compound & space group & method & average linear CTE at 100 K [ppm/°C] & average linear CTE at 200 K [ppm/°C] & average linear CTE at 300 K [ppm/°C] & average linear CTE at 400 K [ppm/°C] & average linear CTE at 500 K [ppm/°C] & average linear CTE at 700 K [ppm/°C] \\
\hline
NiPt3Si4 & P21/m & r²SCAN & 5.7 & 8.5 & 9.5 & 9.9 & 10.1 & 10.3 \\
Sr3YRhO6 & R-3c & r²SCAN & 6.0 & 9.7 & 11.2 & 11.9 & 12.3 & 12.6 \\